With r2SCAN+rVV10, we obtain for RbGeBr3 (R3c) (remark: without LO-TO splitting) a maximum zone-center phonon frequency (no LO-TO splitting) of 203 cm^-1.
Calculations on CoPtO2 (R-3m) with r2SCAN yield a ρ_calc of 11.61 g cm⁻³, an energy above the convex hull of competing phases of -113 meV atom⁻¹, an E_coh per atom of 5.10 eV atom⁻¹ and an electronic DOS g(EF) of 0.10 per eV per atom.
With VASP (PBEsol with hybrid band edges), we obtain for WSe2 with 40% WS2, doped with 10^20.6 cm⁻³ Nb, grown at 1100 °C with anion share 0.6 a log10 hole carrier concentration (cm-3) of 20.60, a thermal ionisation energy of the acceptor of 0.158 eV, a log₁₀ of the solute saturation concentration in cm⁻³ of 20.68 and a supersaturation Δμ of -0.0521 eV.
With PBE+D3(BJ), we obtain for a 2D sheet of orthorhombic ordered In0.5Ga0.5Se (Pmn2_1, #31) (1L nanosheet) a cleavage energy Ecl of 0.3 J/m².
With HSE06 with spin-orbit coupling, we obtain for CdZnSi2As4 (I-4) an Eg,dir − Eg (HSE06+SOC) of 0.00 eV and an Eg(HSE06) − Eg(HSE06+SOC) of 0.07 eV.
Calculations on tetragonal B2NP (P-4m2, #115) with optB88-vdW yield a lowest zone-center optical phonon frequency (negative if imaginary) of 414.8 cm^-1.
With r2SCAN+rVV10, we obtain for orthorhombic ordered CoTe0.75Se0.25 (Pmm2, #25) a max. atomic moment of 1.55 μ_B, a μ0M of 0.00 T, a modulus of the electron spin polarization P(EF) of 0.0 % and an energy gain of the FM state over the most stable alternative spin configuration of -14 meV per magnetic atom.
With HSE06, we obtain for rhombohedral HfSnO3 (R-3, #148) (under biaxial strain of -1.5% in the (0001) plane) a computed bandgap of 2.9 eV.
With r2SCAN, from the optical spectrum, we obtain for rhombohedral SnSb2Te (R-3m, #166) a free-carrier plasma energy of 2.54 eV.
With PBEsol, we obtain for half-Heusler SnAuMg a resistivity ρ at 300 K of 7 μΩ·cm.
Calculations on tetragonal Li2SiH6 (P4_2/mnm, #136) with r2SCAN yield a volume per atom of 8 A^3/atom.
Calculations on B19 IrMo with PBE yield a formation energy of -0.3 eV atom⁻¹.